At the PBE level, orthorhombic CoSi (Pmmn) shows a cell volume V of 44.95 Å³ and a number of formula units Z of 2.

According to SevenNet-0 (machine-learned potential), Pb3ZrHf2O9 (Cmmm) has a volume of the conventional unit cell of 437.6 Å³ and a number of atoms in the cell of 30.

According to LDA, RhCu5 (P2/m) has a unit-cell volume of 68.04 Å³ and a number of atoms in the cell of 6.

At the r2SCAN0 level, Rb4Re2O9 (P21) shows a unit cell volume of 603.3 Å³ and a number of atoms in the cell of 30.

At the PET-MAD-S 1.6 (machine-learned potential) level, tetragonal CsBe<sub>4</sub>As<sub>3</sub> (P4/mmm) shows a volume of the conventional unit cell of 149.7 Å³, a number of formula units Z of 1 and a volume per atom of 18.72 Å³.

At the SevenNet-0 (machine-learned potential) level, tetragonal Ga<sub>4</sub>AsP<sub>3</sub> (I-42m) shows a cell volume V of 343.9 Å³ and a number of formula units Z of 2.

At the EAM (force field) level, Ni3Pt4Cu (P4/mmm) shows a conventional cell volume (Z = 1) of 101.2 Å³.

At the r2SCAN level, GaRhO3 (R-3) shows a unit cell volume (hexagonal axes) of 305.7 Å³ and a number of formula units Z of 6.

At the r2SCAN level, CrFePd8Au2 (Fmmm) (remark: not the ground state) shows a conventional cell volume of 727.3 Å³ and a number of atoms in the cell of 48.

According to r2SCAN+U, monoclinic NaNiRuO<sub>4</sub> (P2/c) has a cell volume V (14 atoms) of 169.5 Å³ and a volume per atom of 12.11 Å³.

According to r2SCAN, rhombohedral Ga<sub>3</sub>B<sub>2</sub>NSb<sub>4</sub> (R3m) has a unit cell volume (hexagonal axes, 30 atoms) of 623.3 Å³.

At the HSE06 level, orthorhombic LaTi<sub>2</sub>PdRh (Fmm2) shows a unit cell volume of 404.8 Å³, a number of atoms in the cell of 20 and a volume per atom of 20.24 Å³.

According to PET-OMat-S (machine-learned potential), monoclinic InGaS<sub>3</sub> (Cm) has a cell volume of 252.5 Å³ and a number of atoms in the cell of 10.

At the LAK level, trigonal LaYIn<sub>2</sub>O<sub>6</sub> (P3m1) shows a unit-cell volume of 140.3 Å³ and a number of formula units Z of 1.

According to r2SCAN, orthorhombic Pr<sub>2</sub>Ni<sub>3</sub>Ge<sub>5</sub> (Ibam) has a cell volume of 690.8 Å³ and a number of formula units Z of 4.

At the r2SCAN level, hexagonal Mg<sub>5</sub>Zn (P-6m2) shows a volume of the unit cell (Z = 1) of 126.5 Å³ and a volume per atom of 21.09 Å³.

At the LDA level, orthorhombic SnGeSSe (Pmc2<sub>1</sub>) shows a volume of the conventional unit cell of 178.6 Å³, a number of formula units Z of 2 and a volume per atom of 22.33 Å³.

According to LAK, A15 Cr<sub>3</sub>Ga (Pm-3n) has a volume of the unit cell of 120.6 Å³ and a number of atoms in the cell of 8.

According to r2SCAN+rVV10, orthorhombic LuCoSn (Pnma) has a unit cell volume of 234.1 Å³, a number of formula units Z of 4 and a volume per atom of 19.51 Å³.

At the HSE06 level, monoclinic BeSiN<sub>2</sub> (Cm) shows a cell volume (Z = 6) of 198.7 Å³.

At the HSE06 level, monoclinic Zn<sub>3</sub>Be<sub>2</sub>Te<sub>5</sub> (C2) shows a unit cell volume of 522.2 Å³ and a number of formula units Z of 2.

According to HSE06, tetragonal Sc<sub>2</sub>RuAg<sub>2</sub> (I4/mmm) has a unit cell volume of 179.2 Å³ and a number of atoms in the cell of 10.

At the r2SCAN level, monoclinic K<sub>8</sub>Ba<sub>4</sub>Y<sub>4</sub>Se<sub>11</sub>SI<sub>3</sub>Br (Pm) shows a unit cell volume (Z = 1) of 1080 Å³.

According to r2SCAN+rVV10, trigonal Hg<sub>3</sub>Te<sub>2</sub>Se (P3<sub>1</sub>) has a unit cell volume (Z = 3) of 527.4 Å³.

At the PET-MAD-S 1.6 (machine-learned potential) level, rhombohedral Sc<sub>3</sub>AlN<sub>4</sub> (R-3m) shows a unit cell volume (hexagonal axes) of 252.1 Å³ and a number of formula units Z of 3.

According to PBE, cubic CdS (F-43m) has a unit-cell volume (Z = 4) of 208.8 Å³.

According to PBE, rhombohedral RuCoSi<sub>4</sub> (R-3m) has a volume of the conventional unit cell (hexagonal axes, Z = 3) of 252.1 Å³.

According to HSE06, m-LaVO<sub>4</sub> has a unit cell volume (24 atoms) of 333.8 Å³.

At the r2SCAN level, tetragonal Ho<sub>2</sub>RhCu<sub>2</sub> (P4/mbm) shows a unit cell volume (Z = 2) of 184.8 Å³.

At the r2SCAN+rVV10 level, monoclinic La<sub>2</sub>TiAu<sub>4</sub>O<sub>2</sub> (P2<sub>1</sub>/m) shows a unit cell volume (Z = 2) of 338.2 Å³.

According to PET-OMat-S (machine-learned potential), Ni5Sn (C2/m) has a volume of the unit cell of 146.4 Å³ and a number of atoms in the cell of 12.

At the PBEsol level, orthorhombic YAgTeSe (Cmm2) shows a unit cell volume of 410.8 Å³ and a number of atoms in the cell of 16.